Simulation summary

Formula; Symmetry; System; Method; Remark; Result; experiment
MnPdO₄; P2₁/c, monoclinic; -; r2SCAN+U; -; enthalpy of formation -1.17 eV per atom; -
Ni(001) on C(111) (diamond structure); -; -; r2SCAN+rVV10 with HSE06 band edges; -; Ec − EF at the interface 3.95 eV; "Ni on C (diamond): Schottky barrier for electrons 4.3 eV (film, (111) face, approximate; P-doped homoepitaxial, oxygen-terminated surface, Fermi level pinned, C-V)"
EuCd₂As₂; P3̄m1, trigonal; -; r2SCAN+rVV10; -; "occupied As 4s band center relative to the Fermi level -11.68 eV; As 4p electron count per atom (filled states) 4.3; occupied As 4p band center relative to the Fermi level -3.38 eV"; -
Zr2TiPt; P4/mmm; -; PET-OMAD-S (machine-learned potential); -; lowest zone-centre optic mode frequency (negative when imaginary) 109.9 cm^-1; -
BaSrCa₂In₄; R3̄m, rhombohedral; -; r²SCAN; -; "unscreened intraband plasma energy 4.45 eV; lowest plasmon frequency 9.92 eV; plasmonic quality factor −ε1/ε2 at 633 nm 0.75; fraction of incident sunlight absorbed by an opaque specimen 34 %; daylight transmittance of a 10 nm film 35 %; width of the hyperbolic region 0.00 eV"; -
non-crystalline Si₂₉Sb₉Sn₈Te₅₄; -; -; r2SCAN+rVV10; a learned potential made the glass; "mass per unit volume 4.798 g cm⁻³; elastic modulus (E) 21.636 GPa; average coordination number 2.817; average nearest-neighbor bond length 2.637 Å; energy of formation 0.004 eV per atom"; -
MoRh2Ir; Cmcm; -; r²SCAN; -; "Im ε_inter at ħω = 3 eV 39; Im ε_inter at ħω = 5 eV 9.3"; -
SrCuAu₄Zn₂; R3̄m, rhombohedral; -; r²SCAN; -; "reflectance at 450 nm 67 %; reflectance at 550 nm 75 %; reflectance at 633 nm 77 %; reflectance at 650 nm 77 %"; -
C3H8ClNO4; P21/c; -; r2SCAN+rVV10; -; "absolute value of the nuclear quadrupole coupling constant of chlorine 1.96 MHz; highest-frequency Cl NQR line 1.11 MHz"; -
Rb₂KMn₂F₇; I4/mmm, tetragonal; -; r2SCAN+U; -; "bulk/shear modulus ratio 2.26; longitudinal sound velocity 4.65 km s⁻¹; transverse sound velocity 2.45 km s⁻¹; average sound speed v_avg 2.74 km s⁻¹; Debye temperature (ΘD) 321 K; minimum lattice thermal conductivity 0.82 W m⁻¹ K⁻¹"; -
Lu₂NCl₃; C2/m, monoclinic; -; r2SCAN+rVV10; -; "hull distance 14 meV/atom; cohesive energy of the solid 5.44 eV per atom; crystal density 6.18 g cm⁻³"; -
Y₃ZnIn₂; P4/mmm, tetragonal; -; r²SCAN; -; average volume per atom 25.1 Å³ per atom; -
BaLa7Mg5Nb3O24; P1; -; r2SCAN shifted to the HSE06 gap; -; "direct-transition absorption onset at α = 1 × 10⁴ cm⁻¹ 4.91 eV; calculated absorption edge offset above Eg 0.20 eV; direct-transition absorption onset at α = 10 × 10⁴ cm⁻¹ 5.34 eV; α at 589 nm (direct transitions only) 0.00 per μm; photovoltaic efficiency limit of a 0.5 μm film from direct optical transitions 0.0 %"; -
Y₁₀Ga₃Si₃; P6̄2m, hexagonal; -; r²SCAN; -; crystal density 4.79 g cm⁻³; -
CuAu₄Zn₄; I4/mmm, tetragonal; -; r²SCAN; -; "electric field gradient Vzz at Cu 2.99 ×10²¹ V/m²; Cu-site field-gradient asymmetry parameter 0.00; absolute value of the nuclear quadrupole coupling constant of copper 15.9 MHz; highest-frequency Cu NQR line 7.94 MHz; electric field gradient Vzz at Zn 2.37 ×10²¹ V/m²; Zn-site field-gradient asymmetry parameter 0.12"; -
Cr(110)/SrMoO₄(001) (scheelite type) interface; -; -; r2SCAN+rVV10 with HSE06 band edges; -; Ec − EF at the interface 0.694 eV; -
BaAuSbTe₃; P2₁/m, monoclinic; (101̄) surface, top layer Ba, then Te; r2SCAN+rVV10; -; outward relaxation of surface Ba atoms relative to the slab center -0.41 Å; -
BaGeSb; P6̄m2, hexagonal; -; r2SCAN+rVV10; -; "electric field gradient Vzz at Ba 0.18 ×10²¹ V/m²; Ba-site field-gradient asymmetry parameter 0.00; absolute value of the nuclear quadrupole coupling constant of barium 1.04 MHz; highest-frequency Ba NQR line 0.521 MHz; electric field gradient Vzz at Ge -12.3 ×10²¹ V/m²; Ge-site field-gradient asymmetry parameter 0.00"; -
YAl₂Si₂; P3̄m1, trigonal; (0001) surface, top layer Al, then Si; r²SCAN; -; direction-averaged surface stress (tensile positive) 1.6 N/m; -
C7H8N2O4; P-1; -; r2SCAN+rVV10; -; ΔE(VB1–VB2) 0.14 eV; -
Sr₂MnIrO₆; I4/m, tetragonal; -; r2SCAN+U; -; "mean Bader effective charge QB of Sr 1.63 e; mean Bader effective charge QB of Mn 1.83 e; mean Bader effective charge QB of Ir 2.02 e; mean Bader effective charge QB of O -1.19 e"; -
Ba₂BiNbO₆; I4/m, tetragonal; -; MACE-MPA-0+D3(BJ) (machine-learned potential); -; lowest zone-centre optic mode frequency (negative when imaginary) -37.84 cm^-1; -
SnV₂WO₈; Cmmm, orthorhombic; -; r2SCAN+U; -; "mean Bader effective charge QB of Sn 2.58 e; mean Bader effective charge QB of V 2.03 e; mean Bader effective charge QB of W 3.24 e; mean Bader effective charge QB of O -1.23 e"; -
Y5SnSe4; I4/m; -; r2SCAN+rVV10; metallic, and in good metals electrons carry most of the heat; "bulk/shear modulus ratio 1.78; longitudinal sound velocity 4.83 km s⁻¹; transverse sound velocity 2.73 km s⁻¹; average sound speed v_avg 3.04 km s⁻¹; Debye temperature (ΘD) 310 K; minimum lattice thermal conductivity 0.67 W m⁻¹ K⁻¹"; -